Calculated properties

CdTcO₄I in #12 was studied in DFT (r2SCAN), where its hole mass (along b) equals 1.4 m_e and its hole mass (along a) equals 5.2 m_e.

Within DFT (r2SCAN), MnPd₃O₈ in #166 is found to have a hole mass (in the ab plane) of 10 m_e and a hole mass (along c) of 18 m_e.

Within r2SCAN+U+rVV10, CsRbFeBr₄ in #2 is found to have a hole mass (at 18° from b) of 26 m_e.

Within DFT (r2SCAN), MgZn₄Se₅ in #156 is found to have a hole mass (in the ab plane) of 0.83 m_e.

Within DFT (r2SCAN), Mo2O3(PO4)2 in Pnma is found to have a hole mass (along b) of 7.6 m_e, a hole mass (along c) of 12 m_e and a hole mass (along a) of 15 m_e.

Within r2SCAN+rVV10, CsAgO in #139 is found to have a hole mass (in the ab plane) of 11 m_e and a hole mass (along c) of 1.1 m_e.

Within DFT (r2SCAN), NaAgZrS3 in P21/m is found to have a hole mass (along b) of 0.67 m_e and a hole mass (along [101]) of 2.2 m_e.

Within DFT (r2SCAN), Ba₃Co(CN)₃ in #176 is found to have a hole mass (in the ab plane) of 3.5 m_e and a hole mass (along c) of 0.82 m_e.

La₂MgMoO₆ in #2 was studied in r2SCAN+U, where its hole mass (at 17° from b) equals 9.7 m_e, its hole mass (at 12° from the normal to the bc plane) equals 15 m_e and its hole mass (at 14° from c) equals 30 m_e.

Within r2SCAN+U, BaSrCoO₄ in #11 is found to have a hole mass (at 8° from the normal to the ab plane) of 21 m_e, a hole mass (along b) of 35 m_e and a hole mass (at 8° from a) of 44 m_e.

Within r2SCAN+rVV10, Na₂CaPuCl₈ in #10 is found to have a hole mass (at 22° from [101]) of 9.0 m_e and a hole mass (at 19° from [10−1]) of 14 m_e.

barium vanadium sulfide in #9 was studied in DFT (r2SCAN), where its hole mass (at 12° from c) equals 2.8 m_e, its hole mass (along b) equals 5.4 m_e and its hole mass (at 12° from the normal to the bc plane) equals 9.7 m_e.

Rb₃TcH₈ in #121 was studied in DFT (r2SCAN), where its hole mass (in the ab plane) equals 19 m_e and its hole mass (along c) equals 18 m_e.

Within r2SCAN+U+rVV10, CuCoBr₄ in #82 is found to have a hole mass (in the ab plane) of 1.9 m_e and a hole mass (along c) of 6.2 m_e.

Ba2HfS4 in Pnma was studied in r2SCAN+rVV10, where its hole mass (along b) equals 0.60 m_e, its hole mass (along c) equals 3.0 m_e and its hole mass (along a) equals 3.6 m_e.

HgZn3Te4 in Pmn21 was studied in r2SCAN+rVV10, where its hole mass (along a) equals 0.50 m_e, its hole mass (along b) equals 0.67 m_e and its hole mass (along c) equals 1.0 m_e.